{"compound": "monoclinic IrSbS4", "space_group": "C2/m", "method": "r2SCAN+rVV10", "remark": "without LO-TO splitting", "highest optical phonon frequency at Γ [cm⁻¹]": 365}
{"compound": "ScHfCoIr", "space_group": "F-43m", "method": "r²SCAN", "remark": "metallic, and in good metals electrons carry most of the heat", "bulk-to-shear modulus ratio": 2.04, "P-wave velocity VP [km s⁻¹]": 4.79, "transverse sound velocity [km s⁻¹]": 2.61, "vm [km s⁻¹]": 2.91, "Debye temperature [K]": 341, "lower limit of lattice thermal conductivity [W/mK]": 0.86}
{"compound": "cubic Pd15Te4", "space_group": "P213", "method": "r²SCAN", "density [g/cm3]": 11.09, "decomposition energy ΔEd (compound minus competing phases) [meV/atom]": 37, "energy of cohesion [eV/atom]": 3.92, "DOS at the Fermi level [per eV per atom]": 0.53}
{"compound": "Ca5Ga6O14", "space_group": "Cmc21", "system": "electrons", "method": "r2SCAN+SOC", "peak relaxation-time-normalized power factor at 300 K [×10¹⁰ W/(m K² s)]": 2.6, "peak relaxation-time-normalized power factor at 600 K [×10¹⁰ W/(m K² s)]": 7.2, "peak relaxation-time-normalized power factor at 900 K [×10¹⁰ W/(m K² s)]": 13}
{"compound": "monoclinic Ni2Co(PO4)2", "space_group": "P21", "method": "r2SCAN+U", "hull distance [meV/atom]": 2, "density [g/cm3]": 4.31}
{"compound": "orthorhombic KP", "space_group": "P212121", "method": "r2SCAN+rVV10", "high-frequency edge of the phonon DOS [cm⁻¹]": 379, "highest LO phonon frequency at Γ [cm⁻¹]": 374, "average phonon frequency ⟨ω⟩ [cm⁻¹]": 176, "Debye temperature θD from the average phonon frequency [K]": 337, "maximum phonon gap width Δω_max [cm⁻¹]": 53, "zero-point energy [meV/atom]": 32.7}
{"compound": "cubic TiN(100)/orthorhombic AlGaN2(010) [wurtzite (10-10)], lattice match 2", "method": "r2SCAN+rVV10 with HSE06 band edges", "remark": "this method failed a lab check: a barrier's change between two metals on one substrate", "n-type Schottky barrier [eV]": 1.92, "p-type Schottky barrier [eV]": 2.47}
{"compound": "orthorhombic Sc2ZrPt3", "space_group": "Immm", "method": "SevenNet-l3i5 (machine-learned potential)", "average volume per atom [Å³ per atom]": 19.3}